{"formula": "tetragonal BaCu₂GaS₄", "sg": "I4̄2m, #121", "xc": "DFT-HSE06", "max abs(m) in Cu atomic spheres [μB]": 0.22}
{"formula": "CsNa8B21O36", "sg": "I-4", "case": "Cs vacancy", "xc": "r2SCAN with HSE06 band edges", "remark": "further charges may be stable", "(0/-) thermodynamic transition level above the valence band edge [eV]": 2.12, "(0/-) thermodynamic transition level below the conduction band edge [eV]": 4.43}